Simulation summary

crystal; space group; method; result
CrRh6Au; P4/mmm; SevenNet-l3i5 (machine-learned potential); "unit cell volume 116.0 Å³; number of atoms in the cell 8; volume per atom 14.50 Å³"
Ra4SO3; C2/m; r2SCAN meta-GGA; unit cell volume (Z = 2) 439.3 Å³
ScInGa2Se6; P-3m1; r2SCAN meta-GGA; "unit cell volume 248.5 Å³; number of atoms in the cell 10; volume per atom 24.85 Å³"
TiIrCo2; P4/mmm; DFT-LDA; unit cell volume (Z = 1) 47.26 Å³
ruthenium aluminide; Pmmn; AM05; unit cell volume (Z = 2) 54.66 Å³
Zr5O2; C2/c; r2SCAN meta-GGA; "unit cell volume 478.8 Å³; number of atoms in the cell 28"
Zr4ZnC2Sb; P-6m2; r2SCAN meta-GGA; "unit cell volume 140.0 Å³; number of atoms in the cell 8"
CdI2-type magnesium iodide; -; rVV10; unit cell volume (Z = 1) 103.8 Å³
AgAl3Sb2Te2; P-4m2; r2SCAN+rVV10; unit cell volume (8 atoms) 238.0 Å³
YInSc2Al2N6; Cm; PET-OMAD-S (machine-learned potential); unit cell volume (Z = 2) 263.7 Å³
LaPt; Pnma; r2SCAN meta-GGA; "unit cell volume 202.1 Å³; number of atoms in the cell 8"
Hf4AuGaN2; P-6m2; r2SCAN meta-GGA; unit cell volume (8 atoms) 125.0 Å³
Mg2Hg2SeTe3; Pm; PET-MAD-S 1.6 (machine-learned potential); "unit cell volume 263.3 Å³; number of atoms in the cell 8"
BaAu2Ge; P6_3/mmc; r2SCAN meta-GGA; "unit cell volume 207.5 Å³; number of atoms in the cell 8"
Dy(NO3)3; P2_1/c; r2SCAN+rVV10; unit cell volume (Z = 4) 629.2 Å³
ScGa2AlO6; R3; SevenNet-0 (machine-learned potential); "unit cell volume (hexagonal axes) 304.4 Å³; number of formula units Z 3; volume per atom 10.15 Å³"